First-principles data

Task: estimate the SCAN result for CaTiO3 [P4mm].
Answer: unit cell volume 58.28 Å³ and number of formula units Z 1

Task: estimate the HSE06 hybrid DFT result for Pb<sub>4</sub>Sn<sub>3</sub>S<sub>7</sub> [Imm2].
Answer: unit-cell volume 721.0 Å³ and number of formula units Z 2

Q: What does HSE06 hybrid DFT give for BaAg2 [P6/mmm]?
A: The volume of the conventional unit cell (3 atoms) is 91.75 Å³.

Task: estimate the DFT (PBEsol) result for ScNbSe4 [P2/c].
Answer: unit cell volume (Z = 2) 276.4 Å³

Q: What does PBEsol+D3(BJ) give for Hg<sub>2</sub>ZnSeTe<sub>2</sub> [P3m1]?
A: The unit cell volume is 175.5 Å³ and the number of formula units Z is 1.

Q: What does r2SCAN+rVV10 give for Tl<sub>3</sub>Nb<sub>2</sub>Se<sub>4</sub> [R-3m]?
A: The unit cell volume (hexagonal axes) is 675.0 Å³, the number of formula units Z is 3 and the volume per atom is 25.00 Å³.

Task: estimate the DFT (PBEsol) result for Zn<sub>2</sub>SSe [R3m].
Answer: unit cell volume (hexagonal axes) 249.6 Å³ and number of atoms in the cell 12

Task: estimate the HSE06 hybrid DFT result for La2S3 [C2/m].
Answer: volume of the unit cell 632.1 Å³, number of atoms in the cell 20 and volume per atom 31.61 Å³

Task: estimate the HSE06 hybrid DFT result for Ta<sub>3</sub>NbW<sub>2</sub>Ru<sub>2</sub> [Pmm2].
Answer: unit cell volume 129.5 Å³ and number of formula units Z 1

Task: estimate the DFT (PBEsol) result for TiNiCuAl [P-3m1].
Answer: conventional cell volume (8 atoms) 106.5 Å³ and volume per atom 13.31 Å³

Q: What does DFT (PBEsol) give for AlGa<sub>3</sub>PAs<sub>2</sub>Sb [Cm]?
A: The conventional cell volume is 374.7 Å³ and the number of atoms in the cell is 16.

Task: estimate the PET-OMat-S (machine-learned potential) result for FePt2Ni9 [Cmmm].
Answer: unit cell volume (Z = 2) 282.2 Å³

Task: estimate the r2SCAN+rVV10 result for Cs<sub>2</sub>ZnCo<sub>2</sub>Te<sub>4</sub> [P4<sub>2</sub>/nnm].
Answer: conventional cell volume (18 atoms) 580.0 Å³

Q: What does r2SCAN meta-GGA give for Sc6Zn2N [Fm-3m]?
A: The unit cell volume is 680.8 Å³, the number of atoms in the cell is 36 and the volume per atom is 18.91 Å³.

Task: estimate the HSE06 hybrid DFT result for Fr<sub>4</sub>Zn<sub>2</sub>Cd<sub>2</sub>Sb<sub>3</sub>As [Imm2].
Answer: unit-cell volume 939.7 Å³ and number of atoms in the cell 24

Task: estimate the r2SCAN meta-GGA result for Al<sub>2</sub>In<sub>2</sub>SnO<sub>8</sub> [C2/m].
Answer: volume of the conventional unit cell 329.6 Å³, number of atoms in the cell 26 and volume per atom 12.68 Å³